Computed values

We ran r²SCAN+U on LiNiFe2F8 [P-1] and found that its density is 4.04 g/cm³ and its energy above competing phases is 9 meV/atom.

When elpasolite Cs2LiLaCl6 is calculated with HSE, the calculated least direct gap is 6.32 eV.

When rhombohedral LiCd2SbTe [R3m, #160] is calculated with r²SCAN, the volume is 30.2 Å³/atom.

When β-K2CO3 is calculated with HSE (remark: without LO-TO splitting), the top optical phonon is 1461 cm-1.